DFT results

| Compound | Symmetry | System | Method | Result |
|---|---|---|---|---|
| copper arsenide CuAs2 | P21/c | temperature: 300 | derived from AMSET without the carriers' screening of phonons (r2SCAN's bands fitted to HSE06's, with spin-orbit coupling), and from the phonons' Boltzmann equation (r2SCAN) | maximum n-type thermoelectric figure of merit at 600 K (κ_L scaled from 300 K) 2.71 |
| Cr-Ir compound CrIr | P4/mmm | - | PET-OMat-S (machine-learned potential) | cell volume per atom 13.1 Å³/atom |
| Fe-Co compound FeCo8 | I4/mmm | - | r²SCAN | ρλ figure of merit along the worst transport axis 7.60 ×10⁻¹⁶ Ω m²; transport spin polarisation 58 % |
| C8H20F6N4O6PRh2 | P-1 | - | r2SCAN+rVV10 | electron effective mass 34.00 m_0 |